Simulation summary

| Compound | Symmetry | Theory | Remark | Magnetic moment [μB per formula unit] |
|---|---|---|---|---|
| AcCu3 | P63/mmc, #194 | r²SCAN | - | 0.00 |
| TaZrTi2O8 | P422, #89 | TM | another spin order may be lower | 1.00 |
| BiPtTe | P213 | r²SCAN | - | 0.00 |
| Cr2B3 | Cmcm, #63 | r²SCAN | - | 0.00 |
| antiperovskite Gd3AlC | - | LAK | other calculations of this phase find no net moment | 21.19 |
| CdFeOS | R3m, #160 | LDA | another spin order may be lower | 3.81 |
| β-berlinite (aluminium orthophosphate) | - | r²SCAN | - | 0.00 |
| Nb2MnFe | P4/mmm, #123 | GGA-PBEsol | another spin order may be lower | 0.71 |
| muriate of potash (KCl) | P63/mmc, #194 | r²SCAN | - | 0.00 |
| Hf2TiNbO8 | P1 | GGA-PBEsol | another spin order may be lower | 0.99 |
| Ba2Ca4Bi3F2 | I4/mmm, #139 | r2SCAN+rVV10 | - | 0.94 |
| dititanium trioxide (Ti2O3) | Immm, #71 | GGA-PBEsol | - | 0.00 |
| indium(II) bromide (InBr2) | I41/a, #88 | r2SCAN+rVV10 | - | 0.00 |
| Sn3S4 | R-3m, #166 | r2SCAN+rVV10 | - | 0.00 |
| Sc2NiPt | Fm-3m, #225 | r²SCAN | - | 0.00 |
| Mo3Co3Ag2 | Pmm2, #25 | HSE06 | another spin order may be lower | 5.72 |
| NaRh2H7 | Cmmm, #65 | r²SCAN | - | 0.00 |
| dithorium trisulfide (Th2S3) | Pnma, #62 | vdW-DF-cx | - | 0.00 |
| Li4MgWN4 | Pmmn, #59 | r²SCAN | - | 0.00 |
| Co2ZnSi | Fm-3m, #225 | r²SCAN | - | 0.00 |
| Co4S5 | I-4 | r²SCAN | - | 0.00 |
| BaSn3O4 | P-62c, #190 | HSE06 | - | 0.00 |
| La2MgPd2 | P4/mbm | r²SCAN | - | 0.00 |
| RbMnC3N3 | Fm-3m | PBEsol+SOC | another spin order may be lower | 1.00 |